compound, symmetry, functional, result
CsV3O6(SeO3)2, P63, r2SCAN, volume of the unit cell 515.5 Å³; number of atoms in the cell 36
Ba2IBr3, P-4m2, PBEsol+D3, volume of the unit cell 231.7 Å³; number of atoms in the cell 6; volume per atom 38.62 Å³
ScPd2In2, P-3m1, MS-PBEl, volume of the unit cell 99.94 Å³; number of formula units Z 1; volume per atom 19.99 Å³
Cr7Ge, Pm-3, r2SCAN, volume of the unit cell (8 atoms) 93.22 Å³